Ba3PdPt (C2/m)
functional: DFT-r2SCAN
shear modulus: 9.8 GPa
Young's modulus: 25.4 GPa
ν: 0.30
ρ: 6.11 g/cm^3
bulk modulus −V(∂P/∂V): 21.2 GPa
universal anisotropy: 0.66

BaMn3O6 (C2/m)
functional: r2SCAN+U
shear modulus: 68.5 GPa
Young's modulus: 176 GPa
ν: 0.28
ρ: 5.64 g/cm^3
bulk modulus −V(∂P/∂V): 131 GPa
universal anisotropy: 0.91

Ta6Nb (R-3)
functional: DFT-r2SCAN
shear modulus: 62.0 GPa
Young's modulus: 168 GPa
ν: 0.36
ρ: 15.5 g/cm^3
bulk modulus −V(∂P/∂V): 198 GPa
universal anisotropy: 0.03

PdSn (Pnma)
functional: DFT-r2SCAN
shear modulus: 40 GPa
Young's modulus: 106 GPa

HfCu2 (I4/mmm)
functional: DFT-r2SCAN
shear modulus: 44 GPa
Young's modulus: 119 GPa

Cs2Zr(PO4)2 (P-3m1)
functional: DFT-r2SCAN
shear modulus: 20.8 GPa
Young's modulus: 55.4 GPa
ν: 0.33
ρ: 3.73 g/cm^3
bulk modulus −V(∂P/∂V): 50.6 GPa
universal anisotropy: 2.6

ZrFeGe2 (P4/nmm)
functional: DFT-r2SCAN
shear modulus: 79.6 GPa
Young's modulus: 197 GPa
ν: 0.24
ρ: 7.29 g/cm^3
bulk modulus −V(∂P/∂V): 126 GPa
universal anisotropy: 0.47

Sr3PdIrO6 (C2/c)
functional: DFT-r2SCAN
shear modulus: 49.5 GPa
Young's modulus: 129 GPa
ν: 0.31
ρ: 6.99 g/cm^3
bulk modulus −V(∂P/∂V): 110 GPa
universal anisotropy: 0.26

MoZnAl2 (I-4m2)
functional: DFT-r2SCAN
shear modulus: 112 GPa
Young's modulus: 269 GPa
ν: 0.20
ρ: 6.17 g/cm^3
bulk modulus −V(∂P/∂V): 152 GPa
universal anisotropy: 0.38

Ca2CuAg (P21/m)
functional: DFT-r2SCAN
shear modulus: 17.5 GPa
Young's modulus: 45.7 GPa
ν: 0.31
ρ: 4.13 g/cm^3
bulk modulus −V(∂P/∂V): 39.0 GPa
universal anisotropy: 0.45

Ba3Rh4In2 (C2/m)
functional: DFT-r2SCAN
shear modulus: 20.2 GPa
Young's modulus: 54.4 GPa
ν: 0.35
ρ: 7.45 g/cm^3
bulk modulus −V(∂P/∂V): 58.4 GPa
universal anisotropy: 0.78

C12H24CaCl2N6O7 (C2)
functional: r2SCAN+rVV10
shear modulus: 6.6 GPa
Young's modulus: 17.6 GPa
ν: 0.34
ρ: 1.60 g/cm^3
bulk modulus −V(∂P/∂V): 17.4 GPa
universal anisotropy: 1.4